With MACE-MPA-0 (machine-learned potential), we obtain for orthorhombic SrZrO₃ [Amm2] a unit cell volume of 148.8 Å³ and a number of atoms in the cell of 10.